DFT results

CdSnSeTe (P-6m2) / r2SCAN+D3(BJ) / volume of the conventional unit cell 289.2 Å³ / number of atoms in the cell 8 / volume per atom 36.15 Å³
GaP / GFN1-xTB (tight binding) / volume of the conventional unit cell 180.2 Å³ / number of atoms in the cell 8 / volume per atom 22.52 Å³
KY2CuS4 (Cmcm) / HSE / volume of the conventional unit cell 731.5 Å³ / number of formula units Z 4 / volume per atom 22.86 Å³
Si2C3 (I-4m2) / r²SCAN / volume of the conventional unit cell (20 atoms) 188.4 Å³ / volume per atom 9.420 Å³
CdSbTe3 (C2/m) / optB88-vdW / volume of the conventional unit cell 707.2 Å³ / number of formula units Z 4
Hf3TaN (Pm-3m) / HSE / volume of the conventional unit cell 88.22 Å³ / number of formula units Z 1
PbCdSSe (Pmm2) / PET-OMat-S (machine-learned potential) / volume of the conventional unit cell 131.9 Å³ / number of atoms in the cell 4
Sc6Al2O (Fm-3m) / GGA-PBEsol / volume of the conventional unit cell (Z = 4) 670.7 Å³
rock-salt CsH (Fm-3m) / r2SCAN+rVV10 / volume of the conventional unit cell (8 atoms) 248.6 Å³
Lu2ScZn9 (P-3m1) / GGA-PBE / volume of the conventional unit cell (12 atoms) 216.1 Å³ / volume per atom 18.01 Å³
cubic PdSe2 / optPBE-vdW / volume of the conventional unit cell 251.7 Å³ / number of formula units Z 4
Cu3Sb (Pm-3m) / HSE / volume of the conventional unit cell (4 atoms) 58.95 Å³ / volume per atom 14.74 Å³